Simulation summary

compound	symmetry	method	ZT_max (p-type, T = 300 K, calculated κ$_{ph}$)
arsenic selenide	C2/m	derived from AMSET without the carriers' screening of phonons (r2SCAN's bands fitted to HSE06's, with spin-orbit coupling), and from the phonons' Boltzmann equation (r2SCAN+rVV10)	0.30